Simulation summary

[HSE06+D3(BJ)] TaPt2SSe5 (P3m1, no. 156), at p = 1 GPa: computed electronic band gap = 0.00 eV
[r²SCAN] Zr10Sn3Sb3 (P-62m): D(E_F) = 0.61 per eV per atom
[r²SCAN] PdAsSe (P213, no. 198): bulk modulus = 104 GPa
[HSEsol] CdI2-type VCl2 (P-3m1): volume per atom = 22.9 A^3/atom
[r²SCAN] intermetallic NiRuRh (Imm2, no. 44): ΔE_f = 0.06 eV per atom
[r2SCANh] cobalt aluminum oxide (CoAlO3) (R-3, no. 148): volume per atom = 8.4 A^3/atom
[r2SCAN+rVV10] monoclinic NdSe2(100) grown on cubic PrN(100): ideal work of separation = 0.58 J/m2, minimum interfacial distance = 3.14 Å, interface dipole = 1.61 eV
[r²SCAN] intermetallic Ca2LaIn3 (Cmmm, no. 65): intraband plasma frequency = 3.53 eV, √⟨v_F²⟩ = 5.73 ×10⁵ m/s, bulk resistivity × electron mean free path = 24.0 ×10⁻¹⁶ Ω m², lowest free-carrier plasma energy = 3.38 eV, plasma frequency along the direction where it is highest = 3.61 eV, ρ × λ (best axis) = 22.1 ×10⁻¹⁶ Ω m²